Compound & Space group & System & Functional & Result \\
\hline
ThCuSi & P-6m2 & - & DFT-r2SCAN & volume per atom 20.2 Å³ per atom \\
AgO & Fm-3m & element: O, hole: whole & r²SCAN, with a whole hole & O K-edge E$_{0}$ (first inflection, FCH) 527.9 eV; O K-edge first-peak energy with a full core hole 528.4 eV; O K-edge XANES first-peak cross section (full core hole) 0.804 Mb; photon energy of the most intense O 1s NEXAFS resonance with a full core hole 537.3 eV \\
half-Heusler MgPtSn & - & - & DFT-r2SCAN & density ρ 8.99 g/cm³; energy of cohesion 4.28 eV per atom; DOS(E$_{F}$) 0.41 per eV per atom \\
NiCr$_{2}$Se$_{2}$S$_{2}$ & C2/m & - & DFT-r2SCAN & electron effective mass 2.16 m₀ \\